Simulation summary

hybrid DFT (HSE06) run on potassium hydride (KH) (No. 63) finished: HSE06 maximum zone-center phonon frequency without the non-analytical term correction = 632 cm⁻¹, IR intensity of the strongest mode (HSE06) = 1034 km/mol per formula unit, HSE06 total integrated infrared absorption intensity per unit volume = 67.75 km/mol per Å³, fraction of the total IR intensity in the strongest line (HSE06) = 35 %